First-principles data

When Sr2CmOsO6 (No. 14) is calculated with DFT-r2SCAN, the mean Bader atomic volume of strontium is 16.6 Å³, the Bader basin volume averaged over Cm sites is 16.4 Å³, the mean Bader atomic volume of osmium is 10.8 Å³ and the mean Bader atomic volume of oxygen is 13.7 Å³.
We ran DFT-r2SCAN on BaAgSn3(101) surface (No. 107) (top layer half a plane of Ba, then Sn and Sn) and found that its work function Φ is 2.92 eV.
We ran DFT-r2SCAN on Na2NpGeO6 (P42/m) and found that its net spin moment is 0.10 μB/atom.
We ran r2SCAN+rVV10 on Sr2ScGaSe5 (No. 36) (at a temperature of 300 K) and found that its phononic part of the thermal conductivity is 2.1 W/m-K, its lattice thermal conductivity κl in the absence of isotopic disorder is 2.1 W/m-K, its lattice contribution to the thermal conductivity with 100 nm grains is 1.6 W/m-K, its lattice thermal diffusivity is 1.4 mm²/s, its volumetric heat capacity at constant volume is 1.55 MJ/(m³ K) and its anharmonic phonon linewidth as a percentage of phonon frequency (weighted by heat capacity) is 1.6.
When Rb2NaSnOF5 (No. 107) is calculated with DFT-r2SCAN, the electron DOS effective mass is 0.58 m_e, the effective density of states in the conduction band at 300 K is 1.1e+19 cm^-3, the E_CB2 − E_CB1 is 3.63 eV, the mh* is 3.9 m_e, the valence-band density-of-states effective mass is 8.1 m_e and the Nv at 300 K is 5.8e+20 cm^-3.
When a neutral oxygen vacancy defect (v_O) in Cu2Sc2O5 (No. 33) (4a site (0.12, 0.21, 0.55), O-rich conditions) is calculated with DFT-r2SCAN, the energy of formation is 3.09 eV.
We ran DFT-r2SCAN on glassy ZTO (Sn:Zn = 60:40) (remark: a learned potential made the glass) and found that its εs is 15.806.
We ran r2SCAN+U on AlCrW2O8 (P2/c) (at 600 K) and found that its lattice thermal conductivity along the a axis within a single 100 nm grain is 4.1 W/m-K, its intragranular κ_lat along the b axis (grain size 100 nm) is 3.4 W/m-K and its single-grain lattice thermal conductivity κl (c axis, 100 nm grain) is 3.6 W/m-K.